Na2Mo5O14 [Immm], non-spin-polarized | r2SCAN meta-GGA | volume 12 Å^3/atom
Hf2BTe [P63/mmc] | DFT (PBE) | net spin moment 0.0 μB/atom
UPt2GaSi [P4/nmm] | r2SCAN meta-GGA | ΔEf -0.9 eV per atom
NaBF4 [P2_12_12_1] | G0W0@r2SCAN | lowest direct Eg^QP (G0W0 from r2SCAN) 13.95 eV | direct QP gap minus fundamental QP gap (G_0W_0 from r2SCAN) 0.02 eV